First-principles data

formula & symmetry & functional & result \\
\hline
α-Hg$_2$MoO$_4$ & #15 & HSE & theoretical direct gap E$_g$^dir 2.57 eV; theoretical E$_g$ (with SOC) 2.46 eV; theoretical smallest direct gap including spin–orbit coupling (SOC) 2.55 eV \\
strontium nickel platinum oxide (Sr$_2$NiPtO$_6$) & #14 & HSE & theoretical direct gap E$_g$^dir 0.61 eV \\
In$_5$SnSb$_3$Te & #20 & HSE & theoretical direct gap E$_g$^dir 0.32 eV; theoretical E$_g$ (with SOC) 0.09 eV \\
barium scandium uranium oxide (Ba$_3$ScU$_2$O$_9$) & #8 & HSE & theoretical direct gap E$_g$^dir 2.18 eV \\